Task: estimate the DFT (r2SCAN) result for BeHg4S5 (P3m1).
Answer: cell volume V (20 atoms) 474.3 Å³ and volume per atom 23.71 Å³

Q: What does r2SCAN+rVV10 give for La2CoNiSe6 (R-3)?
A: The cell volume V (hexagonal axes) is 637.6 Å³ and the number of formula units Z is 3.

Task: estimate the SevenNet-0 (machine-learned potential) result for ZrTiO4 (I-4m2).
Answer: cell volume V 160.4 Å³, number of atoms in the cell 12 and volume per atom 13.36 Å³

Q: What does DFT-PBEsol give for CsCl-type YRh?
A: The cell volume V (2 atoms) is 38.67 Å³.

Q: What does DFT (r2SCAN) give for AuSn2Bi (P4/mmm)?
A: The cell volume V is 102.6 Å³ and the number of atoms in the cell is 4.

Q: What does r2SCAN+rVV10 give for (NF4)(BF4) (P-43m)?
A: The cell volume V is 116.4 Å³ and the number of atoms in the cell is 10.

Task: estimate the r2SCAN+rVV10 result for Mg3PCl3 (Pm-3m).
Answer: cell volume V 140.1 Å³ and number of formula units Z 1

Task: estimate the MS2 result for α-GeTe.
Answer: cell volume V (hexagonal axes) 155.8 Å³ and number of formula units Z 3

Q: What does DFT-PBEsol give for InGaBi2 (C2/m)?
A: The cell volume V is 434.7 Å³ and the number of formula units Z is 4.

Q: What does hybrid DFT (HSE06) give for ZnHgSSe (P3m1)?
A: The cell volume V is 98.16 Å³, the number of formula units Z is 1 and the volume per atom is 24.54 Å³.

Q: What does DFT (LDA) give for PbCO3 (Pmmn)?
A: The cell volume V (10 atoms) is 115.5 Å³ and the volume per atom is 11.55 Å³.

Task: estimate the DFT (LDA) result for LiScBr4 (P2/m).
Answer: cell volume V 149.0 Å³ and number of formula units Z 1